Computed values

formula; space group; theory; largest Brillouin figure n⁷p²/ρv [10⁻⁹ m² s/kg]; change of the mean refractive index with pressure [10⁻³ per GPa]; largest stress-optic coefficient [per TPa]; largest acousto-optic figure of merit for longitudinal sound [10⁻¹⁵ s³/kg]
Cs2GeBrCl3; Cm; r2SCAN+rVV10; 4419.4; 91.28; 82.37; 343.5